First-principles data

Calculations on Sc3TaN4 (Pm-3m) with r2SCAN yield a unit cell volume (Z = 1) of 87.68 Å³.
Calculations on Ca2LuCo7P3 (I-4m2) with r2SCAN (remark: doubtful: the cell isn't fully relaxed) yield a cell volume (26 atoms) of 380.1 Å³ and a volume per atom of 14.62 Å³.
With r2SCAN, we obtain for Kurrol's salt (NaPO3) (P21/c) a volume of the conventional unit cell of 516.8 Å³, a number of atoms in the cell of 40 and a volume per atom of 12.92 Å³.
With PBE, we obtain for Ag6SnBi (Pmm2) a volume of the conventional unit cell of 162.2 Å³ and a number of atoms in the cell of 8.